DFT results

Zn4CO in P1 by r2SCAN meta-GGA → crystal density 6.05 g/cm^3, decomposition energy (negative if stable) 86 meV per atom, crystal binding energy relative to isolated atoms 3.18 eV per atom, electronic density of states at the Fermi level N(EF) 0.11 per eV per atom
Pb₂SrS₃ in Immm, no. 71 by PET-MAD-S 1.6 (machine-learned potential) (remark: without LO-TO splitting) → top zone-centre optical mode 222 1/cm
Ba₂ScAlSe₅ in Cmc2₁, no. 36 by r²SCAN+rVV10 → mean atoms-in-molecules (AIM) basin volume for Ba 26.5 Å3, mean atoms-in-molecules (AIM) basin volume for Sc 11.1 Å3, mean atoms-in-molecules (AIM) basin volume for Al 6.4 Å3, mean atoms-in-molecules (AIM) basin volume for Se 36.2 Å3
CO₂ in P4₂/mnm, no. 136, P41212 starting geometry by r²SCAN+rVV10 → calculated band gap Eg 7.19 eV